PET-OMat-S (machine-learned potential) run on In2TiZnN (P4/mmm) finished: volume of the conventional unit cell = 91.88 Å³, number of formula units Z = 1, volume per atom = 18.38 Å³
PET-OMat-S (machine-learned potential) run on YSc2InN4 (I4/mmm) finished: volume of the conventional unit cell = 204.6 Å³, number of formula units Z = 2
GAM run on ZrAuAl (P-6m2) finished: volume of the conventional unit cell = 55.85 Å³, number of atoms in the cell = 3
DFT-LDA run on SnMoSe4 (C2/m) finished: volume of the conventional unit cell = 273.1 Å³, number of formula units Z = 2
r²SCAN run on Ba3MoO6 (R-3) finished: volume of the conventional unit cell (hexagonal axes) = 1104 Å³, number of formula units Z = 6
GGA-PBEsol run on BaRu2AsP (I4mm) finished: volume of the conventional unit cell (Z = 2) = 199.5 Å³, volume per atom = 19.95 Å³
r²SCAN run on Ca3GeN3 (R-3) finished: volume of the conventional unit cell (hexagonal axes) = 677.5 Å³, number of atoms in the cell = 42
PET-OMat-S (machine-learned potential) run on Mg8Cu5AuGe2 (C2/m) finished: volume of the conventional unit cell = 533.2 Å³, number of formula units Z = 2, volume per atom = 16.66 Å³
r²SCAN run on CsGaS3 (P21/c) finished: volume of the conventional unit cell = 597.0 Å³, number of formula units Z = 4
r²SCAN run on T2-MgAl2C2 finished: volume of the conventional unit cell = 57.00 Å³, number of formula units Z = 1, volume per atom = 11.40 Å³
r2SCAN+rVV10 run on MgTaO2N (P21/m) finished: volume of the conventional unit cell (Z = 2) = 113.2 Å³
HSE03 run on Zr2FeSi2 (C2/m) finished: volume of the conventional unit cell = 316.9 Å³, number of formula units Z = 4, volume per atom = 15.84 Å³
HSE run on Cs2K2Mg4SbAs3 (I4mm) finished: volume of the conventional unit cell = 746.2 Å³, number of formula units Z = 2
r²SCAN run on EuBe3Al2O7 (Cm) finished: volume of the conventional unit cell = 235.8 Å³, number of atoms in the cell = 26
r²SCAN run on Ir5In2Ga4 (I4/mmm) finished: volume of the conventional unit cell (Z = 2) = 339.5 Å³
r²SCAN run on Ba3SrCd2Sb4 (Cm) finished: volume of the conventional unit cell (20 atoms) = 745.1 Å³, volume per atom = 37.25 Å³